Calculated properties

At the r2SCAN level, MgRh2 (P63/mmc) shows a σ_abs/V for a small spherical nanoparticle in water at λ = 400–700 nm of 12 μm²/μm³ and a σ_abs/V for a small spherical nanoparticle in water at λ = 700–1350 nm of 3.5 μm²/μm³.